DFT results

LaSb2 (Cmce)
functional: PBE
volume: 31.1 A^3/atom

WMo3S4Se4 (Pm), -1% biaxial strain in the (001) plane
functional: rev-vdW-DF2
volume: 18.9 A^3/atom

Cs3F4Na (Pm-3m)
functional: PBEsol
Debye temperature from elastic constants: 194.2 K

O3SnTh (P4/nmm)
functional: r²SCAN+rVV10
formation energy from the elements: -3.08 eV atom⁻¹